First-principles data

c-BN(110) covered by Zr3In by r2SCAN -> interface energy per unit area 2.02 J/m2
Si(100) covered by Nb5Si3, with interfacial W by r2SCAN -> interface energy per unit area 1.45 J/m2